Computed values

Task: estimate the DFT (r2SCAN) result for Sr2Mg5As3N2 (space group I4/mmm).
Answer: volume-normalized absorption cross section of a small nanosphere in water (400–700 nm) 4.3 μm²/μm³ and volume-normalized absorption cross section of a small nanosphere in water (700–1350 nm) 12 μm²/μm³

Q: What does SevenNet-0 (machine-learned potential) give for AuTaH6 (space group R-3m) (remark: doubtful: it relaxed to a cell whose proportions differ from the given one's by over 8%)?
A: The E_form is 0.30 eV atom⁻¹.

Q: What does r²SCAN+rVV10 give for Al4SiS8 (space group F-43m)?
A: The total magnetic moment per atom is 0.00 μB per atom.

Q: What does r²SCAN and r²SCAN+rVV10 give for GeSe2 (space group Fdd2) (remark: signs depend on the cell's orientation)?
A: The ionic contribution to the Pockels coefficient r51 is 1.76 pm/V, the ionic contribution to the Pockels coefficient r13 is 0.44 pm/V, the ionic contribution to the Pockels coefficient r33 is 0.89 pm/V, the ionic contribution to the Pockels coefficient r23 is -1.03 pm/V and the ionic contribution to the Pockels coefficient r42 is -0.67 pm/V.

Task: estimate the DFT (r2SCAN) result for Rh3Zn2Ga (space group P4/mmm).
Answer: Bader volume averaged over Rh sites 16.2 Å3, Bader volume averaged over Zn sites 10.5 Å3 and Bader volume averaged over Ga sites 10.5 Å3

Q: What does hybrid DFT (HSE06) give for ScIn (space group P4/mmm)?
A: The volume is 22.3 Å³ per atom.

Task: estimate the r²SCAN+rVV10 result for C10H12AgF3N2O2 (space group P-1).
Answer: stiffness coefficient c24 0.5 GPa, stiffness coefficient c25 -1.2 GPa, stiffness coefficient c26 -4.6 GPa, stiffness coefficient c34 6.7 GPa, stiffness coefficient c35 -0.6 GPa and stiffness coefficient c36 -7.6 GPa

Task: estimate the r²SCAN+U result for MgCrP2O7 (space group C2) (remark: the magnetic order is undecided).
Answer: total magnetic moment per atom 0.00 μB per atom

Q: What does r²SCAN+rVV10 give for C14H18Cl2N2Pd (space group P-1)?
A: The electron effective mass along a direction 7° from [111] is 5.7 m_e and the electron effective mass m_e* (19° off the b-axis) is 12 m_e.

Q: What does DFT (r2SCAN) give for La4PSe3 (space group I4/mmm) (+2.25% biaxial strain in the (001) plane)?
A: The calculated band gap is 0.00 eV.

Task: estimate the DFT (PBEsol) result for TaMo2C3 (space group P-6m2).
Answer: unit cell dimension a 2.932 Å, lattice parameter c 16.96 Å, D_calc 10.76 g/cm³ and ⟨d_NN⟩ 2.187 Å

Task: estimate the DFT (r2SCAN) result for a-Co80Si10B10 (at.%) (remark: a learned potential made the glass; some cells are partly ordered).
Answer: harmonic vibrational heat capacity per unit mass at 500 K 0.465 kJ/(kg K) and harmonic vibrational heat capacity per unit mass at 600 K 0.472 kJ/(kg K)

Q: What does DFT (r2SCAN) give for Sr2Pd4AuSn3 (space group P-4m2)?
A: The volume-normalized absorption cross section of a small nanosphere in water (400–700 nm) is 34 μm²/μm³ and the volume-normalized absorption cross section of a small nanosphere in water (700–1350 nm) is 5.0 μm²/μm³.

Q: What does MS-PBEl give for a neutral tantalum-site vacancy in Ta2Mo3 (space group R-3m) (35-atom cell)?
A: The electronic DOS in a window of about ±0.4 eV centered on the Fermi energy is 0.634 states/eV per atom.

Task: estimate the DFT (r2SCAN) result for ScZr2Al6 (space group P6/mmm) (on the lattice of ScZr2Ga6).
Answer: ⟨d_NN⟩ 2.573 Å and ⟨d⟩ from the Al site to its 3 NNs 2.367 Å

Q: What does DFT (r2SCAN) give for Ba2Sn3Ge (space group Pmm2)?
A: The reflectivity (450 nm) is 44 %, the reflectivity (550 nm) is 43 %, the reflectivity (633 nm) is 41 % and the reflectivity (650 nm) is 41 %.